| compound | symmetry | functional | bulk modulus [GPa] |
|---|---|---|---|
| AlHfIr2 | P4/mmm | r2SCAN | 236 |
| Nb3BiNa11KO16 | C2 | r2SCAN | 64 |